orthorhombic ZnCuTi2 (space group Cmmm)
functional: HSE06 hybrid DFT
remark: another spin order may be lower
total magnetic moment per formula unit: 2.05 μB

cubic V4GaS8 (space group F-43m)
functional: vdW-DF3-opt2
magnetic moment per formula unit: 0.73 μB

orthorhombic RhCaGe (space group Pnma)
functional: DFT (PBEsol)
total magnetic moment per formula unit: 0.00 Bohr magnetons

monoclinic ZrGa2NiN4 (space group Cm)
functional: r2SCAN meta-GGA
remark: the magnetic order is undecided
net moment per formula unit: 1.02 μB

tetragonal Ni8Mg (space group I4/mmm)
functional: r2SCAN meta-GGA
net moment per formula unit: 4.7 μB

orthorhombic Co5Fe6V (space group Cmmm)
functional: optB88-vdW
remark: doubtful; another spin order may be lower
total spin moment: 22.30 μB/formula unit

NiPd2Te6 (space group P-31m)
functional: r²SCAN+rVV10
net magnetisation: 0.00 μB per formula unit

orthorhombic HgWV (space group Pbcm)
functional: r2SCAN meta-GGA
magnetic moment: 0.00 μB per formula unit